{"formula": "Ra2AuInO4", "sg": "P4/mmm", "case": "(110) in-plane biaxial strain of -0.75%", "xc": "HSE06 hybrid DFT", "strain normal to the (110) plane [%]": 0.520}
{"formula": "ordered Mg0.5Cd0.5Sc4Zr", "sg": "I4/mmm", "case": "(110) in-plane biaxial strain of +0.8%", "xc": "r2SCAN meta-GGA", "strain normal to the (110) plane [%]": -0.467}
{"formula": "BaZnCd6", "sg": "P4/mmm", "case": "(110) in-plane biaxial strain of +1%", "xc": "r2SCAN meta-GGA", "strain normal to the (110) plane [%]": -1.229}